Computed values

Calculations on hexagonal InAlS$_{3}$ (P6$_{3}$/mmc, no. 194) with DFT-PBEsol yield a cell volume V (10 atoms) of 204.1 Å³ and a volume per atom of 20.41 Å³.
With DFT-r2SCAN, we obtain for monoclinic PdPtBi (C2/m, no. 12) a cell volume V (Z = 4) of 244.1 Å³.
Calculations on tetragonal Pb$_{2}$NbTiO$_{6}$ (P4/mmm, no. 123) with SevenNet-0 (machine-learned potential) yield a cell volume V of 132.7 Å³, a number of atoms in the cell of 10 and a volume per atom of 13.27 Å³.
With DFT-PBEsol, we obtain for cubic ScAgNiGa (F-43m, no. 216) a cell volume V (Z = 4) of 243.5 Å³.
With DFT-PBEsol, we obtain for KNaLiAs (R3m) a cell volume V (hexagonal axes, 12 atoms) of 331.5 Å³.
Calculations on D022 VAl3 (I4/mmm) with PBE+D3 yield a cell volume V of 113.3 Å³ and a number of atoms in the cell of 8.
With r²SCAN+U, we obtain for rhombohedral CoBO$_{3}$ (R-3c, no. 167) a cell volume V (hexagonal axes) of 235.2 Å³ and a number of formula units Z of 6.
With DFT-r2SCAN, we obtain for rhombohedral Fe$_{4}$ZnGa$_{3}$ (R-3m, no. 166) (remark: doubtful) a cell volume V (hexagonal axes, Z = 3) of 311.4 Å³.
With DFT-r2SCAN, we obtain for tetragonal Ti$_{2}$Mn$_{2}$Pd$_{3}$Bi (P4/nmm, no. 129) a cell volume V (16 atoms) of 297.0 Å³ and a volume per atom of 18.56 Å³.
With DFT-r2SCAN, we obtain for KCaI3 (P4/mbm) a cell volume V of 439.3 Å³, a number of atoms in the cell of 10 and a volume per atom of 43.93 Å³.
With DFT-PBE, we obtain for tetragonal titanium dioxide (P4$_{2}$/nmc, no. 137) a cell volume V (6 atoms) of 61.39 Å³.
Calculations on monoclinic SnGeSiN$_{4}$ (P2$_{1}$/m, no. 11) with DFT-PBE yield a cell volume V of 186.7 Å³, a number of formula units Z of 2 and a volume per atom of 13.33 Å³.
Calculations on monoclinic Pt$_{3}$Ag$_{2}$Cu$_{2}$ (C2/m, no. 12) with DFT (LDA) yield a cell volume V (14 atoms) of 197.3 Å³ and a volume per atom of 14.09 Å³.
With Stillinger-Weber (force field), we obtain for hexagonal CdZn$_{2}$Te$_{3}$ (P6$_{3}$mc, no. 186) a cell volume V (12 atoms) of 361.5 Å³.
Calculations on orthorhombic PbGe$_{2}$SSe$_{2}$ (Imm2, no. 44) with DFT-PBEsol yield a cell volume V of 279.4 Å³, a number of formula units Z of 2 and a volume per atom of 23.28 Å³.
Calculations on trigonal HfTi$_{2}$Zn$_{3}$ (P-3m1, no. 164) with r²SCAN+D3(BJ) yield a cell volume V of 94.52 Å³ and a number of formula units Z of 1.
Calculations on monoclinic Ba$_{2}$Mn$_{2}$As$_{2}$O (C2/m, no. 12) with DFT-r2SCAN yield a cell volume V of 323.4 Å³ and a number of atoms in the cell of 14.
With DFT-r2SCAN, we obtain for Sn2TeSe (Pmc21) a cell volume V of 249.4 Å³ and a number of formula units Z of 2.
Calculations on orthorhombic Cs$_{2}$BaCl$_{4}$ (Pbam, no. 55) with r²SCAN+rVV10 yield a cell volume V (14 atoms) of 547.3 Å³.
With DFT-r2SCAN, we obtain for YPdAs (Pnma) a cell volume V (Z = 4) of 230.8 Å³.
Calculations on tetragonal Si$_{3}$Ge (P-4m2, no. 115) with PET-OMat-S (machine-learned potential) yield a cell volume V of 84.51 Å³ and a number of atoms in the cell of 4.
Calculations on rhombohedral tantalum disulfide (R-3m, no. 166) with BEEF-vdW yield a cell volume V (hexagonal axes) of 191.8 Å³, a number of formula units Z of 3 and a volume per atom of 21.31 Å³.
Calculations on tetragonal MgLa$_{2}$InN (P4/mmm, no. 123) with DFT-HSE06 yield a cell volume V of 119.6 Å³, a number of atoms in the cell of 5 and a volume per atom of 23.92 Å³.
With DFT-HSE06, we obtain for hexagonal Ta$_{2}$Mn$_{3}$Ni (P6$_{3}$/mmc, no. 194) a cell volume V (Z = 2) of 152.3 Å³.